Computed values

Formula & Symmetry & Method & Result & experimental value \\
\hline
monoclinic sodium orthoantimonate (Na3SbO4) & P2/c & r2SCAN meta-GGA & ΔH_f -1.8 eV/atom & Na3SbO4 (phase not stated): formation enthalpy = -352 kcal/mol (298 K) \\
Xe(110) on a NbFeSb(110) substrate & - & r2SCAN+rVV10 & work per unit area to separate the interface into two free surfaces 0.420 J/m^2; minimum distance across the interface d_min 2.89 angstrom; interface dipole potential -1.29 eV & - \\
tetragonal Sr3Sn2 & P43212 & r2SCAN meta-GGA & electric field gradient (EFG) V_zz at tin nuclei 16.2 ×10²¹ V/m²; EFG asymmetry parameter η at the Sn site 0.22 & - \\
orthorhombic C2H6Cd3I6N2O2 & Pnnm & r2SCAN+rVV10 & number of electrons in occupied 2p states per N atom 4.1; occupied N 2p band centre relative to the VBM -6.30 eV; number of electrons in occupied 1s states per H atom 0.6; occupied H 1s band centre relative to the VBM -7.86 eV; number of electrons in occupied 5p states per I atom 5.6; occupied I 5p band centre relative to the VBM -1.50 eV & - \\
Zr6MnGa2 & P-62m & r2SCAN+SOC & magnetocrystalline anisotropy energy per unit volume 0.049 MJ/m³ & - \\
Na3MoCl6 & P-31c & r2SCAN+U+rVV10 & Curie–Weiss temperature -0.26 K & - \\
cubic Rb2MnGeBr6 & Fm-3m & r2SCAN+U+rVV10 & volume 31 Å³/atom & - \\
monoclinic NaOsO2F2 & P21/c & r2SCAN meta-GGA & energy above the hull (EAH) 0.0 meV/atom; cohesive energy E_c 4.74 eV/atom; theoretical density 6.26 g/cm³; formation energy with SOC -1.969 eV/atom & - \\